Calculated properties

Within r²SCAN, ZrP2 [Pnma] is found to have a magnetic moment of 0.00 μB/formula unit.
Ti2MoC2 [C2/m] was studied in r²SCAN, where its magnetic moment equals 0.00 μB/formula unit.
Within r²SCAN, Pt3AlO2 [R-3m] (remark: the magnetic order is undecided) is found to have a magnetic moment of 0.43 μB/formula unit.
Fe2Pt3AuNi2 [Pmm2] was studied in GGA-PBE (remark: another spin order may be lower), where its magnetic moment equals 8.95 μB/formula unit.
Within LDA, ScMnNiPt [F-43m] (remark: another spin order may be lower) is found to have a magnetic moment of 4.20 μB/formula unit.
Within GGA-PBEsol, TaFe3 [Pm-3m] (remark: another spin order may be lower) is found to have a magnetic moment of 2.85 μB/formula unit.
Within r²SCAN, RhNi3Pt [Cm] (remark: another spin order may be lower) is found to have a magnetic moment of 3.76 μB/formula unit.
Within r2SCAN+rVV10, Na4PbBi3 [Pmma] is found to have a magnetic moment of 0.00 μB/formula unit.
U2Ta3Ge4 [Pnma] was studied in r²SCAN, where its magnetic moment equals 0.00 μB/formula unit.
Ga17As15 [I-43m] was studied in r2SCAN+rVV10, where its magnetic moment equals 0.00 μB/formula unit.
Cr3Ru [P4/mmm] was studied in GGA-PBEsol, where its magnetic moment equals 0.83 μB/formula unit.
Within r²SCAN, BaSc3InON [P4/nmm] is found to have a magnetic moment of 0.00 μB/formula unit.